orthorhombic Y<sub>2</sub>Ga<sub>3</sub> (Cmcm) by HSE06 => volume of the conventional unit cell (20 atoms) 446.1 Å³
rhombohedral W<sub>3</sub>Mo<sub>3</sub>Co<sub>7</sub> (R3m) by r2SCAN (remark: doubtful) => unit-cell volume (hexagonal axes) 500.0 Å³, number of formula units Z 3
orthorhombic Y<sub>3</sub>Sc<sub>2</sub>InN<sub>6</sub> (Pmm2) by HSE06 => unit cell volume 157.7 Å³, number of atoms in the cell 12
trigonal YPd<sub>3</sub>Cu<sub>8</sub> (P3m1) by r2SCAN => unit cell volume 162.2 Å³, number of atoms in the cell 12
hexagonal NiSn (P6<sub>3</sub>/mmc) by HSE06 => unit-cell volume 67.59 Å³, number of formula units Z 2
hexagonal MnFe<sub>2</sub>As<sub>3</sub> (P6<sub>3</sub>/mcm) by PBE => conventional cell volume 176.5 Å³, number of formula units Z 2
cubic GeTiO<sub>3</sub> (Pm-3m) by PBE => cell volume V 58.43 Å³, number of atoms in the cell 5
monoclinic Cd<sub>2</sub>MgBeS<sub>2</sub>Se<sub>2</sub> (Pm) by r2SCAN => volume of the unit cell (8 atoms) 186.4 Å³, volume per atom 23.30 Å³
monoclinic RhPtBi<sub>3</sub>Sb (Cm) by r2SCAN => volume of the conventional unit cell 303.7 Å³, number of formula units Z 2, volume per atom 25.31 Å³
triclinic Mn<sub>3</sub>Sb<sub>2</sub>O<sub>6</sub> (P1) by r²SCAN+U => unit cell volume 190.6 Å³, number of formula units Z 1
hexagonal SnSiO<sub>4</sub> (P-6m2) by MACE-MPA-0 (machine-learned potential) => unit-cell volume 274.5 Å³, number of formula units Z 2
rhombohedral Pb<sub>5</sub>SSe<sub>4</sub> (R-3m) by PET-OMat-S (machine-learned potential) => conventional cell volume (hexagonal axes) 882.4 Å³, number of formula units Z 3
HfMoC2 (P-3m1) by PBE => cell volume V (4 atoms) 47.78 Å³
rhombohedral Pb<sub>2</sub>MgSnTe<sub>4</sub> (R-3m) by LDA => conventional cell volume (hexagonal axes) 727.3 Å³, number of formula units Z 3
orthorhombic TiIr<sub>2</sub>Al<sub>3</sub> (Pmc2<sub>1</sub>) by r2SCAN => cell volume V 180.7 Å³, number of atoms in the cell 12
trigonal IrPd<sub>2</sub>NiSi<sub>2</sub> (P3m1) by PET-OMat-S (machine-learned potential) => unit cell volume (Z = 1) 86.18 Å³, volume per atom 14.36 Å³
trigonal Hf<sub>3</sub>TaBi<sub>2</sub>P<sub>2</sub> (P3m1) by SCAN+rVV10 => unit cell volume 161.2 Å³, number of formula units Z 1
rhombohedral Al<sub>5</sub>NAs<sub>2</sub>Bi<sub>2</sub> (R3m) by rVV10 => volume of the conventional unit cell (hexagonal axes, 30 atoms) 738.5 Å³, volume per atom 24.62 Å³
tetragonal HfTiSi (P4/nmm) by PBEsol => cell volume V (Z = 2) 100.4 Å³
Ge3Sn2SiN8 (Pm) by MACE-MPA-0 (machine-learned potential) => unit cell volume 191.5 Å³, number of formula units Z 1
Li2Se2 (P63/mmc) by r2SCAN => unit cell volume (8 atoms) 155.9 Å³, volume per atom 19.49 Å³
cubic cesium hexachlorogermanate (Fm-3m) by LDA => volume of the unit cell 969.8 Å³, number of formula units Z 4
tetragonal RuFeCoGa (P4/nmm) by MACE-MPA-0 (machine-learned potential) => unit cell volume (8 atoms) 102.0 Å³
triclinic Ca<sub>3</sub>MoO<sub>5</sub> (P-1) by r2SCAN => conventional cell volume (18 atoms) 244.8 Å³